Compound & Symmetry & Case & Method & Calculated band-gap energy [eV] & observed \\
\hline
ScMgZrTi intermetallic & P4mm & - & DFT-r2SCAN & 0.00 & - \\
rubidium orthophosphate & Pnma & - & DFT-HSE06 & 5.42 & - \\
Sc3Pd2Cu intermetallic & P-3m1 & (10-10) facet, film thickness 4.0 Å & DFT-HSE06 & 0.00 & - \\
InGa3AsSb3 & P3m1 & - & DFT (LDA) & 0.00 & - \\
Ca3Au7Si4 & Imm2 & - & DFT-r2SCAN & 0.00 & - \\
TlBi3F10 & Fm-3m & - & DFT-HSE06 & 5.76 & - \\
monoclinic indium orthoniobate & - & - & r2SCANh & 4.67 & - \\
SrBi2ZrO6 & R3 & at 6 GPa & LDA (VWN) & 3.01 & - \\
Hg2Mg2Se3Te & P-4m2 & biaxially strained by -1.6% in the (100) plane & r2SCANh & 1.04 & - \\
K2BaSn2S4 (potassium barium tin sulfide) & C2/m & - & DFT-HSE06 & 1.30 & - \\
Pb2Mg2SSe3 & P4mm & biaxially strained by -1.5% in the (110) plane & SG4 & 0.80 & - \\
hafnon (hafnium(IV) silicate) & - & - & DFT-HSE06 & 7.24 & HfSiO4 (amorphous): band gap 6.0 eV \\